At the r2SCAN meta-GGA level, orthorhombic Ca2ZnO3 (Cmc2_1) shows an energy separation between the two highest valence bands of 0.04 eV.
According to r2SCAN+rVV10, MgHg3Cl8 (R-3m) has an energy separation between the two highest valence bands of 0.00 eV.
At the r2SCAN+rVV10 level, C24H16Cu2FeI4N8 (P-1) shows an energy separation between the two highest valence bands of 0.18 eV.
At the r2SCAN+rVV10 level, trigonal ordered W0.5Mo0.5TeSe (P3m1) shows an energy separation between the two highest valence bands of 0.15 eV.
According to r2SCAN meta-GGA, KAgSeF6 (P312) has an energy separation between the two highest valence bands of 0.00 eV.
According to r2SCAN meta-GGA, tetragonal ordered Ba0.2Sr0.8TiO3 (P4/mmm) has an energy separation between the two highest valence bands of 0.00 eV.
At the r2SCAN+rVV10 level, orthorhombic C2H8Br2N2Zn (Ima2) shows an energy separation between the two highest valence bands of 0.00 eV.
At the r2SCAN meta-GGA level, orthorhombic NaY(BH4)4 (Cmcm) shows an energy separation between the two highest valence bands of 0.00 eV.